formula  symmetry  case  theory  result
YAuZn  P6_3/mmc  -  r2SCAN meta-GGA  spectral reflectance R(λ) at 450 nm 43 %; spectral reflectance R(λ) at 550 nm 60 %; spectral reflectance R(λ) at 633 nm 60 %; spectral reflectance R(λ) at 650 nm 60 %
Sn4GePb3  Pmm2  -  r2SCAN meta-GGA  heat of formation 0.12 eV per atom
K2BiPuSe4  P2/m  -  r2SCAN+rVV10  magnetic moment per atom 0.62 μB per atom
C3H5AuClN  P21/m  at 1 GPa  HSE06+D3(BJ)  minimum optical phonon frequency ω_min at the Γ point (imaginary modes negative) 34.42 cm⁻¹